Calculated properties

At the r2SCAN meta-GGA level, Lu2Nb2O7 [Fd-3m] shows a unit cell volume (Z = 8) of 1054 Å³ and a volume per atom of 11.98 Å³. At the DFT (PBE) level, PbMg2Se3 [No. 164] shows a cell volume (6 atoms) of 143.0 Å³. At the PET-OMAD-S (machine-learned potential) level, BaInSiH [P3m1] shows a volume of the conventional unit cell (Z = 1) of 89.90 Å³. According to r2SCAN meta-GGA, LaTiNO2 [No. 24] has a cell volume of 245.8 Å³ and a number of formula units Z of 4. At the r2SCAN meta-GGA level, CaMg5Bi3 [No. 164] shows a cell volume V of 2048 Å³ and a number of atoms in the cell of 72. According to r2SCAN meta-GGA, FeSb2O6 [No. 136] has a unit cell volume of 206.5 Å³ and a number of atoms in the cell of 18. According to DFT (PBE), Zr9WMn3Ni [No. 194] has a volume of the unit cell of 530.9 Å³, a number of atoms in the cell of 28 and a volume per atom of 18.96 Å³. At the MACE-MPA-0 (machine-learned potential) level, chalcopyrite CdGeP2 shows a conventional cell volume (Z = 4) of 371.2 Å³. According to B1WC, NaAgI6 [P-1] has a unit cell volume of 334.6 Å³, a number of atoms in the cell of 8 and a volume per atom of 41.82 Å³. At the r2SCAN meta-GGA level, Y4Ga2O9 [No. 14] shows a unit cell volume (60 atoms) of 841.2 Å³. At the AM05 level, Mg4La2PtCd [No. 38] shows a cell volume V of 386.5 Å³ and a number of atoms in the cell of 16. According to HSE06 hybrid DFT, AgScS2 [No. 156] has a volume of the unit cell (4 atoms) of 84.05 Å³ and a volume per atom of 21.01 Å³. According to r²SCAN+rVV10, Bi2O2(SO3) [No. 7] has a cell volume (Z = 4) of 491.8 Å³. At the PET-OMAD-S (machine-learned potential) level, TlPbSbBr6 [P312] shows a unit cell volume (9 atoms) of 335.0 Å³ and a volume per atom of 37.22 Å³. According to r2SCAN meta-GGA, In3Ga2P3Sb2 [Imm2] has a cell volume of 536.7 Å³ and a number of formula units Z of 2. At the PET-OMat-S (machine-learned potential) level, A15 Nb3Si shows a cell volume V (8 atoms) of 134.8 Å³ and a volume per atom of 16.85 Å³.